DFT results

lanthanum hafnium oxide [Cmc2$_{1}$] was studied in DFT (r2SCAN), where its spontaneous electric polarisation (P$_{s}$) equals 10.7 μC/cm², its upper bound on the polarization switching barrier equals 27.2 meV per atom, its upper bound to the double-well depth of the polar distortion equals 27.2 meV per atom, its upper limit of the intrinsic coercive field equals 43.4 MV/cm and its E$_{nonpolar}$ − E$_{polar}$ equals 27.2 meV per atom.
ZnBeSe$_{2}$ [Pna2$_{1}$] was studied in DFT (r2SCAN), where its spontaneous electric polarisation (P$_{s}$) equals 63.6 μC/cm², its upper bound on the polarization switching barrier equals 215 meV per atom, its upper bound to the double-well depth of the polar distortion equals 215 meV per atom, its upper limit of the intrinsic coercive field equals 38.6 MV/cm and its E$_{nonpolar}$ − E$_{polar}$ equals 215 meV per atom.
Within DFT (r2SCAN), Cu$_{2}$WO$_{4}$ [P$\bar{1}$] is found to have a spontaneous electric polarisation (P$_{s}$) of 0.0 μC/cm².
BeSnN2 [Pna21] was studied in DFT (r2SCAN), where its spontaneous electric polarisation (P$_{s}$) equals 136 μC/cm², its upper bound on the polarization switching barrier equals 231 meV per atom, its upper bound to the double-well depth of the polar distortion equals 231 meV per atom, its upper limit of the intrinsic coercive field equals 39.0 MV/cm and its E$_{nonpolar}$ − E$_{polar}$ equals 231 meV per atom.
CsMnF4·2H2O [C2/c] was studied in r²SCAN+U, where its spontaneous electric polarisation (P$_{s}$) equals 0.0 μC/cm².
Within DFT (r2SCAN), Bi$_{2}$TiO$_{5}$ [Cmc2$_{1}$] is found to have a spontaneous electric polarisation (P$_{s}$) of 36.6 μC/cm², an upper bound on the polarization switching barrier of 19.9 meV per atom, an upper bound to the double-well depth of the polar distortion of 19.9 meV per atom, an upper limit of the intrinsic coercive field of 8.5 MV/cm and an E$_{nonpolar}$ − E$_{polar}$ of 19.9 meV per atom.
Ba₂AgN [No. 160] was studied in r²SCAN+rVV10, where its spontaneous electric polarisation (P$_{s}$) equals 2.2 μC/cm², its upper bound on the polarization switching barrier equals 25.9 meV per atom, its upper bound to the double-well depth of the polar distortion equals 1.3 meV per atom and its E$_{nonpolar}$ − E$_{polar}$ equals 1.3 meV per atom.
Within r²SCAN, at 0 K, by one route, Rb$_{4}$La$_{2}$BiSbF$_{16}$ [P1] is found to have a spontaneous electric polarisation (P$_{s}$) of 23.0 μC/cm².